First-principles data

[r²SCAN] ZnHfO3 (Pnma): E_form = -2.81 eV atom⁻¹
[RPA@PBEsol] TaAg (P4/nmm) (remark: doubtful: it includes the strain energy of another functional's geometry): E_form = 0.27 eV atom⁻¹
[LDA] ZnGeO3 (zinc metagermanate) (Pmma) (remark: doubtful: it includes the strain energy of another functional's geometry): E_form = -1.83 eV atom⁻¹
[r²SCAN] LiMgPdSb (F-43m): E_form = -0.61 eV atom⁻¹
[r²SCAN] Sc4Au5In (P4/mmm): E_form = -0.77 eV atom⁻¹
[r²SCAN] Y3PdO6 (R-3): E_form = -2.99 eV atom⁻¹
[r²SCAN] Sr5La6Ta4O24 (C2/c): E_form = -3.47 eV atom⁻¹
[r2SCAN+D4] Re2O7 (rhenium heptoxide) (P212121): E_form = -1.66 eV atom⁻¹ [experiment: formation enthalpy -297.5 kcal/mol, or -1.433 eV/atom (298 K)]
[r2SCAN+rVV10] ReAsS (Pmn21): E_form = -0.34 eV atom⁻¹
[r²SCAN] MnPd6Al (P4/mmm): E_form = -0.48 eV atom⁻¹
[r2SCAN+rVV10] Rb2NaTlCl6 (P21/c): E_form = -1.78 eV atom⁻¹
[PBE+D3] cubic perovskite TlMnCl3 (Pm-3m) (remark: D3 may have made this false): E_form = -1.25 eV atom⁻¹
[MACE-MPA-0 (machine-learned potential)] Ti3Co2Cu2 (I4/mmm): E_form = -0.17 eV atom⁻¹
[PBEsol] La3Zn2Si (Cmmm): E_form = -0.39 eV atom⁻¹
[r²SCAN] Sc3Pd2Al3 (P-62m): E_form = -0.70 eV atom⁻¹
[PET-OMat-S (machine-learned potential)] Ga2PAs (R-3m): E_form = -0.23 eV atom⁻¹
[r²SCAN] Mn5Ga2B2 (Cmce): E_form = -0.23 eV atom⁻¹
[HSE06+D3] melonite (nickel ditelluride) (remark: D3 may have made this false): E_form = -0.37 eV atom⁻¹ [experiment: formation enthalpy -21 kcal/mol, or -0.304 eV/atom (298 K)]
[r²SCAN] KAl2SbO6 (P1): E_form = -2.54 eV atom⁻¹
[PBEsol] Au5CuNi3 (Fmm2): E_form = 0.05 eV atom⁻¹
[r2SCAN+rVV10] 2H-tantalum diselenide: E_form = -0.94 eV atom⁻¹
[r²SCAN] Ac2C2Te (C2/c): E_form = -0.92 eV atom⁻¹
[LAK] Co2PtAl4 (R-3m) (remark: doubtful: it includes the strain energy of another functional's geometry): E_form = -0.49 eV atom⁻¹
[r²SCAN] hexagonal copper monosulfide: E_form = -0.29 eV atom⁻¹ [experiment: formation enthalpy -53.1 kJ/mol (covellite, 298.15 K)]